First-principles data

Compound & Space group & Case & Functional & Outer atoms move out from slab middle (La) [Å] \\
\hline
orthorhombic LaMg$_{5}$Ir$_{2}$ & Immm, no. 71 & (011) surface, half a plane of La termination above Mg & r²SCAN & -0.38 \\